Calculated properties

Compound	Space group	Functional	Result
Sr2GaSbO6	I4/m	MACE-MPA-0 (machine-learned potential)	unit cell volume 254.2 Å³; number of formula units Z 2
orthorhombic Sr2Mn4PbGe3	Amm2, #38	PET-OMat-S (machine-learned potential)	conventional cell volume 424.2 Å³; number of formula units Z 2; volume per atom 21.21 Å³
monoclinic MoZr2N3	P2_1/m, #11	GGA-PBEsol	unit cell volume 133.2 Å³; number of atoms in the cell 12
NiFe	Pm-3m	RPBE	unit cell volume 24.05 Å³; number of atoms in the cell 2; volume per atom 12.02 Å³